Calculated properties

With DFT-r2SCAN, we obtain for Mg2CuGe in P21/m an abs(CQ) for Ge of 40.1 MHz and a highest Ge NQR frequency of 6.39 MHz.
Calculations on hexagonal Nb2Ni3Ga in P6_3/mmc, #194 with DFT-r2SCAN yield an abs(CQ) for Ni of 4.05 MHz, a highest Ni NQR frequency of 2.15 MHz, an EFG Vzz (Ga) of -1.67 ×10²¹ V/m², a (Vxx − Vyy)/Vzz at the Ga site of 0.00, an abs(CQ) for Ga of 6.92 MHz and a highest Ga NQR frequency of 3.46 MHz.
Calculations on tetragonal ordered SrGa3.5Al0.5 in P-4m2, #115 with DFT-r2SCAN yield an abs(CQ) for Al of 7.26 MHz and a highest Al NQR frequency of 2.18 MHz.
With r²SCAN+U, we obtain for CsGaCrF6 in Imma an abs(CQ) for Ga of 21.9 MHz, a highest Ga NQR frequency of 11.0 MHz, an EFG Vzz (Cr) of 9.87 ×10²¹ V/m², a (Vxx − Vyy)/Vzz at the Cr site of 0.07, an abs(CQ) for Cr of 35.8 MHz and a highest Cr NQR frequency of 17.9 MHz.
Calculations on tetragonal PdAuAl2 in P4/mmm, #123 with DFT-r2SCAN yield an abs(CQ) for Al of 0.186 MHz and a highest Al NQR frequency of 0.056 MHz.
Calculations on Tl2SrMnCl6 in R-3 with r²SCAN+U+rVV10 yield an abs(CQ) for Cl of 9.52 MHz and a highest Cl NQR frequency of 4.77 MHz.
Calculations on tetragonal MnPtCu2 in P4/mmm, #123 with DFT-r2SCAN yield an abs(CQ) for Cu of 17.2 MHz and a highest Cu NQR frequency of 8.64 MHz.
Calculations on cubic Sr2InRuO6 in Fm-3m, #225 with DFT-r2SCAN yield an abs(CQ) for In of 0.322 MHz, a highest In NQR frequency of 0.054 MHz, an EFG Vzz (Ru) of -0.075 ×10²¹ V/m², a (Vxx − Vyy)/Vzz at the Ru site of 0.00, an abs(CQ) for Ru of 0.836 MHz and a highest Ru NQR frequency of 0.251 MHz.